## Ag₂CdZn₃Ga₂S₈ in #1
r²SCAN results
remark: signs depend on the cell's orientation
Pockels coefficient r11: -2.74 pm/V
Pockels coefficient r31: 1.30 pm/V
Pockels coefficient r21: 1.27 pm/V
Pockels coefficient r62: 1.23 pm/V
Pockels coefficient r53: 1.15 pm/V
Pockels coefficient r23: -0.32 pm/V